| crystal | symmetry | theory | result |
|---|---|---|---|
| Mg2Cu3PtZn6 | Imm2 | r²SCAN+SOC | cell volume V (24 atoms) 361.3 Å³ |
| orthorhombic BaFe2Ga5 | Immm, No. 71 | r²SCAN | cell volume V (Z = 2) 306.7 Å³; volume per atom 19.17 Å³ |
| orthorhombic BaMg40Zn7N32 | Imm2, No. 44 | r²SCANh | conventional cell volume 1989 Å³; number of atoms in the cell 160 |
| β-YPS | C2/m, No. 12 | PET-OMAD-S (machine-learned potential) | unit cell volume (22 atoms) 285.0 Å³; volume per atom 12.96 Å³ |